Formula  Space group  Functional  Remark  Result
Sc$_{4}$SeO$_{2}$  R-3m  r2SCAN  -  cell volume V (hexagonal axes, 21 atoms) 328.0 Å³; volume per atom 15.62 Å³
orthorhombic CuGeO$_{3}$  -  r2SCAN+rVV10  not the ground state  volume of the conventional unit cell 116.5 Å³; number of formula units Z 2
Ag$_{8}$Ir(BC$_{4}$N$_{4}$)$_{7}$(CN)$_{4}$  P1  r2SCAN  -  volume of the conventional unit cell 1422 Å³; number of formula units Z 1; volume per atom 17.77 Å³
Ta2Ni7Te  I4mm  r2SCAN+rVV10  -  conventional cell volume (Z = 4) 545.2 Å³
PtMn$_{3}$O$_{7}$  P2$_{1}$/m  PBE+U  -  volume of the conventional unit cell 249.0 Å³; number of formula units Z 2; volume per atom 11.32 Å³
CoNi$_{3}$Si$_{4}$  R3  PET-MAD-S 1.6 (machine-learned potential)  -  unit cell volume (hexagonal axes, 24 atoms) 262.3 Å³; volume per atom 10.93 Å³
Sc$_{3}$C  P-3m1  r2SCAN+rVV10  -  unit cell volume 78.16 Å³; number of formula units Z 1
KMgP  P4/nmm  PBE  -  cell volume 152.3 Å³; number of formula units Z 2; volume per atom 25.38 Å³
Zr$_{3}$TaC$_{2}$N$_{2}$  R-3m  r2SCAN  -  cell volume (hexagonal axes) 289.0 Å³; number of formula units Z 3
NaHfS$_{2}$  R-3m  OFR2  -  unit cell volume (hexagonal axes) 225.5 Å³; number of formula units Z 3
CoPd$_{2}$Se$_{4}$  C2/m  r2SCAN  -  conventional cell volume 256.6 Å³; number of formula units Z 2
K$_{3}$Mn$_{2}$As$_{2}$F$_{13}$  C2/m  r2SCAN+U  -  volume of the unit cell 616.0 Å³; number of atoms in the cell 40; volume per atom 15.40 Å³
W$_{2}$Fe$_{21}$B$_{6}$  Fm-3m  r2SCAN  -  unit cell volume 1210 Å³; number of formula units Z 4; volume per atom 10.43 Å³
AuCu I  -  EAM (force field)  doubtful: it relaxed to a cell whose proportions differ from the given one's by over 8%  unit cell volume (Z = 1) 28.22 Å³
NH$_{4}$V(NH$_{3}$)O(PO$_{4}$)  P2$_{1}$  r2SCAN+U+rVV10  -  volume of the conventional unit cell (32 atoms) 272.3 Å³
BiMnPaO$_{6}$  P312  r2SCAN+U  -  volume of the unit cell 119.4 Å³; number of formula units Z 1